{"compound": "In2O6PbZr", "space_group": "R3, rhombohedral", "method": "r2SCAN", "mass density [g/cm³]": 7.477, "nearest-neighbor distance averaged over all atoms [Å]": 2.145, "cell length a [Å]": 5.675, "unit-cell parameter c [Å]": 14.91, "average distance from the In site to its 6 nearest neighbors [Å]": 2.201}